## Pt5TlP [P4/mmm]
DFT (r2SCAN) results
density of states at the Fermi energy including spin-orbit interaction: 0.20 per eV per atom

## Ag$_{14}$AuSn [Amm2, no. 38]
DFT (r2SCAN) results
density of states at the Fermi energy including spin-orbit interaction: 0.31 per eV per atom

## BiMn(AsO$_4$)$_2$ [Imm2, no. 44]
DFT (r2SCAN) results
density of states at the Fermi energy including spin-orbit interaction: 0.25 per eV per atom

## UGe$_2$ [Cmmm, no. 65]
DFT (r2SCAN) results
density of states at the Fermi energy including spin-orbit interaction: 0.63 per eV per atom

## HfV$_2$Mn$_3$ [P4/mmm, no. 123]
DFT (r2SCAN) results
density of states at the Fermi energy including spin-orbit interaction: 0.58 per eV per atom
cohesion energy calculated with SO coupling: 4.32 eV per atom

## PtAgBi$_2$ [P-3m1, no. 164]
r2SCAN+rVV10 results
density of states at the Fermi energy including spin-orbit interaction: 0.39 per eV per atom

## Pd$_2$Au$_2$Zn [C2/m, no. 12]
DFT (r2SCAN) results
density of states at the Fermi energy including spin-orbit interaction: 0.31 per eV per atom

## LaYAgSn [F-43m, no. 216]
DFT (r2SCAN) results
density of states at the Fermi energy including spin-orbit interaction: 0.56 per eV per atom

## HfZr$_6$Zn$_5$ [Immm, no. 71]
DFT (r2SCAN) results
density of states at the Fermi energy including spin-orbit interaction: 0.72 per eV per atom
cohesion energy calculated with SO coupling: 4.11 eV per atom

## Y$_2$HgI$_2$ [R-3m, no. 166]
r2SCAN+rVV10 results
density of states at the Fermi energy including spin-orbit interaction: 0.30 per eV per atom

## Na3TlCe2Se6 [C2/m]
r2SCAN+rVV10 results
density of states at the Fermi energy including spin-orbit interaction: 1.00 per eV per atom

## HfSe [P6$_3$/mmc, no. 194]
DFT (r2SCAN) results
density of states at the Fermi energy including spin-orbit interaction: 0.26 per eV per atom

## Rh4IrCu [C2/m]
DFT (r2SCAN) results
density of states at the Fermi energy including spin-orbit interaction: 1.24 per eV per atom
cohesion energy calculated with SO coupling: 5.17 eV per atom

## NiPt [P2/m, no. 10]
DFT (r2SCAN) results
density of states at the Fermi energy including spin-orbit interaction: 0.75 per eV per atom
cohesion energy calculated with SO coupling: 4.95 eV per atom

## Rb2UTe3O12 [R-3m]
DFT (r2SCAN) results
density of states at the Fermi energy including spin-orbit interaction: 0.09 per eV per atom

## CsCl-type YbTl
DFT (r2SCAN) results
density of states at the Fermi energy including spin-orbit interaction: 1.44 per eV per atom